DFT results

## tetragonal WMoGeSi₃ in P4mm, #99, Sn atom occupying a Si lattice site (next to 4 Ge, 1 Mo, 1 Si and 4 W), 1 in every 12 substituted
r²SCAN+rVV10 results
substitution energy: 1.8 eV

## rhombohedral Sr₂Rh₅Cu₁₂ in R-3m, #166
r2SCAN results
resistivity times mean free path along worst axis: 31.1 ×10⁻¹⁶ Ω m²
spin polarisation of current: 7 %

## Ba3GeO5 in R3m
r2SCAN results
powder d: 3.41 pm/V
largest d with pump and harmonic polarised alike: 5.36 pm/V
Miller ratio: 0.248 pm/V

## trigonal Sn₂ZrS₃Te₃ in P3m1, #156, +1.6% [11-20] uniaxial strain, lateral dimensions fixed
mTASK results
density of states within about 0.2 eV of the Fermi level: 0.143 states/eV per atom

## amorphous Hf₀.₁₆₆₇Si₀.₁₆₆₇O₀.₆₆₆₇, As atom occupying a Hf site, mean value for the sites sampled
HSE06 results
remark: this method missed its lab check; a learned potential made the glass
vertical level above valence band (charge -1 to 0): 0.32 eV
vertical level below conduction band (charge -1 to 0): 5.62 eV

## monoclinic CaFe₅As₃ in P2₁/m, #11
r2SCAN results
unscreened plasma energy of free electrons: 2.15 eV
least unscreened plasma energy over polarisations: 1.68 eV
lowest plasmon: 18.64 eV
sunlight absorbed by an opaque piece: 50 %
daylight through a 10 nm film: 28 %
width of hyperbolic range: 0.00 eV

## rhombohedral perovskite PrAlO₃(10-14)/tetragonal InGaSb₂(100) [zincblende (110)] heterostructure
r²SCAN+rVV10 with HSE06 band edges results
remark: 4f levels left out
valence offset (film less substrate): -3.97 eV
conduction offset (film less substrate): 1.36 eV

## wurtz-stannite Ag₂CdGeS₄
r²SCAN+rVV10 results
density: 4.85 g/cm³
energy above competing phases: -9 meV/atom
cohesive energy: 3.42 eV/atom
observed: density 4.8334 g/cm³ (orthorhombic, Pmn2_1, X-ray density)

## triclinic C₂₀H₂₂Br₂N₂O₂ in P-1, #2
r²SCAN+SOC results
r2SCAN gap with the coupling: 2.33 eV

## orthorhombic MoP in Pnma, #62
r2SCAN results
resistivity times mean free path along worst axis: 25.2 ×10⁻¹⁶ Ω m²

## monoclinic InGa₃B₂As₆ in Pm, #6, Ge atom occupying an As lattice site (site 3 of 6), 1 in every 12 substituted
r2SCAN results
lattice constant a: 6.672 Å
lattice constant b: 3.830 Å
lattice constant c: 9.659 Å
mean distance from the doped site to its 4 nearest neighbours: 2.388 Å
change in volume per atom: -0.329 %

## monoclinic Pd₃Te₄ in C2/m, #12
HSE06 results
calculated band gap: 0.0 eV
observed: Pd1.5Te2 (alloy): band gap 0 eV (a metal, no gap)